Computed values

1. Ag1 Cu1 Na4 Sb2 (C2/m), temperature: 300, doping: 18: r²SCAN conductivity mass with 10¹⁸ electrons per cm³ at 300 K 0.35 mₑ, complexity factor with 10¹⁸ electrons per cm³ at 300 K 1.2, peak power factor with electrons at 300 K for 10 fs along the best axis 11.3 μW/(cm K²), conductivity mass with 10¹⁸ holes per cm³ at 300 K 0.55 mₑ, complexity factor with 10¹⁸ holes per cm³ at 300 K 1.3, peak power factor with holes at 300 K for 10 fs along the best axis 28.9 μW/(cm K²)